Calculated properties

With r²SCAN, we obtain for Ge2RhY [#71] a plasma energy (a) of 4.8 eV, a plasma energy (b) of 1.9 eV and a plasma energy (c) of 2.2 eV. Calculations on CuPdSi2Y [#119] with r²SCAN yield a plasma energy (a) of 5.0 eV and a plasma energy (c) of 6.4 eV. With r²SCAN, we obtain for Y3Ag4Ge4 [Immm] a plasma energy (a) of 3.8 eV, a plasma energy (b) of 2.8 eV and a plasma energy (c) of 2.2 eV. Calculations on HoAgPb [P63mc] with r²SCAN yield a plasma energy of 2.0 eV, a root mean square Fermi speed of 0.54 ×10⁶ m/s, a coupling weighted logarithmic mean phonon energy of 8.7 meV, a coupling weighted root mean square phonon energy of 10 meV, a lambda times mean square phonon energy of 11 meV² and a phonon energy below which half of lambda lies of 8.6 meV. With GGA-PBEsol, we obtain for Co3Ni [#221] a plasma energy (carriers by spin, majority) of 5.4 eV, a states at Fermi level (carriers by spin, majority) of 0.15 per eV per atom, an electron phonon coupling lambda (carriers by spin, majority) of 0.062, a transport electron phonon coupling (carriers by spin, majority) of 0.061, a plasma energy (carriers by spin, minority) of 4.1 eV and a states at Fermi level (carriers by spin, minority) of 1.07 per eV per atom. Calculations on CaIn4Rh [#51] with r²SCAN yield a plasma energy (a) of 3.1 eV, a plasma energy (b) of 4.5 eV and a plasma energy (c) of 3.3 eV. With GGA-PBEsol, we obtain for EuP2Pd2 [#139] a plasma energy (carriers by spin, each) of 2.5 eV, a states at Fermi level (carriers by spin, each) of 0.26 per eV per atom, an electron phonon coupling lambda (carriers by spin, each) of 0.22 and a transport electron phonon coupling (carriers by spin, each) of 0.25. With PBEsol with spin–orbit coupling, we obtain for AuBaSn3 [#107] a plasma energy of 4.3 eV, a root mean square Fermi speed of 0.89 ×10⁶ m/s, a coupling weighted logarithmic mean phonon energy of 8.2 meV, a coupling weighted root mean square phonon energy of 11 meV, a lambda times mean square phonon energy of 39 meV² and a phonon energy below which half of lambda lies of 8.1 meV.